Simulation summary

r2SCAN+rVV10 with HSE06 band edges predicts that a vacant Tl site in triclinic Tl2GeSe3 [P-1] (site 2i at 0.25 0.18 0.89) has an acceptor ionization energy (0/−1) of 0.02 eV and a (0/−1) level's depth below the conduction band minimum of 1.58 eV.

DFT-r2SCAN gives tetragonal americium(III) oxychloride (AmOCl) [P4/nmm] an unscreened Drude plasma energy of 0.51 eV, a smallest principal Drude plasma energy ħω_p of 0.16 eV, a solar absorptance of an opaque sample of 87 %, a VLT (10 nm film) of 96 % and a ⟨ε2^inter⟩ (800–2500 nm) of 2.1.

In experiments on Ga2O3 (R-3c), the band gap is 5.1 eV (α, corundum). HISS predicts that α-Ga2O3 [R-3c] has a calculated VBM–CBM gap of 5.8 eV.

r2SCAN+rVV10 predicts that Ni4Co2PdSe12 [C2/m] has a minimum Co–Se interatomic distance of 2.32 Å, a minimum Ni–Se interatomic distance of 2.32 Å and a minimum Pd–Se interatomic distance of 2.45 Å.

PBEsol + SOC gives SrPt3P [P4/nmm] a plasma energy ħω_p along a of 3.1 eV and a ħω_p,c of 4.0 eV.

phonons alone in r2SCAN, at 300 K gives HfNbB4 [P6/mmm] an electronic mean free path ℓ at T = 300 K calculated with r²SCAN of 14.7 nm.

r2SCAN+U gives Li2TlCeBr6 [R3] a net magnetic moment μ of 0.1 μB per atom.

r2SCAN+rVV10 predicts that orthorhombic Cs2PdWSe4 [Fddd] has a cesium electric field gradient (Vzz) of -5.81 ×10²¹ V/m², an electric field gradient asymmetry η at the cesium nucleus of 0.52, a Cs NQCC (absolute value) of 0.482 MHz, a highest pure quadrupole resonance frequency of cesium of 0.100 MHz, a tungsten electric field gradient (Vzz) of -17.0 ×10²¹ V/m² and an electric field gradient asymmetry η at the tungsten nucleus of 0.18.

HSE06 + SOC predicts that free carriers (electrons) in tetragonal Sr3AlO4F [I4/mcm] has a largest ratio of power factor to scattering time at 300 K of 2.6 ×10¹⁰ W/(m K² s), a largest ratio of power factor to scattering time at 600 K of 7.2 ×10¹⁰ W/(m K² s) and a largest ratio of power factor to scattering time at 900 K of 13 ×10¹⁰ W/(m K² s).

DFT-r2SCAN gives orthorhombic ZnPdPt2O6 [Cmmm] an ε∞ of 9.06, an ε_ion of 4.58, a real part of the refractive index of 3.01, an optical anisotropy Δn of 0.201, an optical reflectivity at photon energies below Eg of 0.251 and an electronic polarizability αe of 19.4 Å³ per formula unit.

DFT-r2SCAN gives rhombohedral SrMgIrZn [R3m] a density of states at the Fermi level with spin-orbit coupling of 0.53 per eV per atom.

DFT-r2SCAN predicts that a (10-10)-oriented surface of hexagonal MoRu3 [P6_3/mmc] (2 Ru termination above MoRu) has an azimuthally averaged tensile surface stress of 2.9 N/m.

r2SCAN+rVV10 gives trigonal Gd2SnI2 [P-3m1] a G-modulus of 13.1 GPa, a modulus of elasticity of 33.2 GPa, a Poisson's ratio of 0.27, a density ρ of 6.34 g/cm^3, a bulk modulus of elasticity of 22.8 GPa and an AU of 0.95.

DFT-r2SCAN gives monoclinic Li2CuVSe2S2 [P2] (temperature: 300) a phonon thermal conductivity κph in the direction where it is highest, from the Boltzmann equation with r2SCAN at 300 K of 6.91 W m⁻¹ K⁻¹, an average LTC at 300 K excluding isotope scattering, from r2SCAN Boltzmann transport calculations of 3.85 W m⁻¹ K⁻¹, a proportion of heat-carrying phonon scattering due to four-phonon interactions in an r2SCAN BTE calculation at 300 K of 23.8 %, a phonon MFP at 50% of cumulative κL at 300 K from the Boltzmann transport equation with r2SCAN of 58.3 nm, a lattice contribution to the thermal conductivity along a at 300 K (Boltzmann transport, r2SCAN functional) of 2.22 W m⁻¹ K⁻¹ and a lattice thermal conductivity along the b axis at 300 K (BTE, r2SCAN) of 2.29 W m⁻¹ K⁻¹.

PET-OMat-S (machine-learned potential) predicts that tetragonal Ba4BiTe2Br [I4/mmm] has an enthalpy of formation of -1.6 eV/atom.

DFT-HSE06 gives a Zr-for-Ti substitution (site 1 of 5) in tetragonal Ti5Ta3N4 [P4mm] (1 in 20) a density of states N(E) averaged over approximately EF ± 0.4 eV of 0.433 states/eV per atom.

DFT-HSE06 predicts that Ba3CaBi2O9 [P-3m1] has a calculated VBM–CBM gap of 1.4 eV.

r2SCAN with independent particles and HSE06's gap, at long wavelengths predicts that orthorhombic CuHgTeI [Pmma] has an IPA birefringence Δn(0) in the static limit of 0.360 and a n(0) (IPA) of 2.74.

DFT-r2SCAN gives tetragonal NiPt2Ag [P4/mmm] a net magnetic moment μ of 0.4 μB per atom.

r2SCAN with HSE06 band edges gives a La-on-Pd antisite in trigonal LaPdSbO6 [P312] (remark: further charges may be stable) an acceptor ionization energy (0/−1) of 0.73 eV and a (0/−1) level's depth below the conduction band minimum of 2.82 eV.

r2SCAN+U gives tetragonal Ba16Y7CuMo8O48 [I4mm] (remark: the magnetic order is undecided) a largest atomic magnetic moment of 0.51 Bohr magnetons, a saturation magnetisation μ_0M_s of 0.00 T and an energy of the lowest non-ferromagnetic order relative to the ferromagnetic state of 0.0 meV per magnetic atom.

DFT-r2SCAN gives monoclinic SmDy2ErN4 [P2/m] a ΔE(VB1–VB2) of 0.00 eV.

DFT-HSE06 gives Ag3(PO4)2 [P21/c] a highest Ag on-site moment magnitude within atom-centered spheres of 0.54 Bohr magnetons and a highest O on-site moment magnitude within atom-centered spheres of 0.14 Bohr magnetons.

r2SCAN+rVV10 with HSE06 band edges gives C15H10Cl2O [P-1] a p-type Fermi-level pinning energy relative to the valence band maximum of 1.67 eV and an n-type pinning energy below the conduction band minimum of -0.02 eV.